Hg2Al (space group P21/m) by hybrid DFT (HSE06) (remark: doubtful: it relaxed to a cell whose proportions differ from the given one's by over 8%) -> unit cell volume 134.0 Å³, number of formula units Z 2